Computed values

Formula & Space group & Method & Electrons per atom (filled shells, Cs 5p) & Band centre from the valence band top (filled shells, Cs 5p) [eV] & Electrons per atom (filled shells, Te 5s) & Band centre from the valence band top (filled shells, Te 5s) [eV] & Electrons per atom (filled shells, Te 5p) & Band centre from the valence band top (filled shells, Te 5p) [eV] \\
\hline
orthorhombic Cs$_{2}$BeTe$_{2}$ & Ibam & r2SCAN+rVV10 & 6.0 & -8.64 & 1.7 & -9.96 & 4.8 & -1.34 \\